First-principles data

[PET-OMAD-S (machine-learned potential)] tetragonal FeGe3La in I4mm: volume of the conventional unit cell = 182.3 Å³, number of atoms in the cell = 10